Calculated properties

Compound; Method; Remark; Electron barrier [eV]; Hole barrier [eV]
film of tetragonal FePt(001) on cubic BaZrO₃(100); r²SCAN+rVV10 with HSE06 band edges; this method failed a lab check: a barrier's change between two metals on one substrate; 1.04; 3.64
β-Ga₂O₃(001) with a Ni₃Al overlayer; r²SCAN with HSE06 band edges; this method failed its lab check; 0.13; 4.05